Calculations on Nb4Sn3 in I4/mmm, no. 139 with r²SCAN yield a unit cell volume (14 atoms) of 274.7 Å³. Calculations on Pr2Pt2In in P4/mbm with GGA-PBEsol yield a unit cell volume (Z = 2) of 234.7 Å³. Calculations on WS3 in P6/mmm, no. 191 with HSE yield a unit cell volume of 327.3 Å³ and a number of formula units Z of 3. Calculations on BaAuGaSe3 in Pccn, no. 56 with r²SCAN yield a unit cell volume of 1338 Å³ and a number of formula units Z of 8. With HSE06+D3, we obtain for ottemannite Sn2S3 in Pnma a unit cell volume of 445.8 Å³, a number of formula units Z of 4 and a volume per atom of 22.29 Å³. Calculations on Sr3WCr2MnCu2 in Cmcm, no. 63 with r²SCAN yield a unit cell volume (72 atoms) of 1857 Å³ and a volume per atom of 25.79 Å³. Calculations on Pb2TiO3(TeO3) in R3, no. 146 with HSE yield a unit cell volume (hexagonal axes) of 459.6 Å³, a number of atoms in the cell of 30 and a volume per atom of 15.32 Å³. With PET-OMat-S (machine-learned potential), we obtain for Ca6CuAu2Bi3 in Immm a unit cell volume (24 atoms) of 662.7 Å³.